First-principles data

compound; space group; experiment; functional; result
K₃CuC₄; Ibam, #72; -; PBEsol, harmonic; "edge ratio ν_high/ν_low of the lowest-frequency vibrational band gap calculated with PBEsol (1 if no gap opens) 1.11; harmonic ZPVE at the GGA-PBEsol level 62.2 meV per atom; harmonic lattice entropy at 298 K from PBEsol phonons 251.2 J/(mol K)"
AlB₂; P6/mmm, #191; standard entropy = 34.73 J/(mol K) (298.15 K), heat capacity = 43.64 J/(mol K) (AlB2 type); PBEsol, harmonic; "edge ratio ν_high/ν_low of the lowest-frequency vibrational band gap calculated with PBEsol (1 if no gap opens) 1; harmonic ZPVE at the GGA-PBEsol level 93.4 meV per atom; harmonic lattice entropy at 298 K from PBEsol phonons 36.3 J/(mol K); harmonic lattice specific heat at 298 K computed with the PBEsol functional 47.7 J/(mol K)"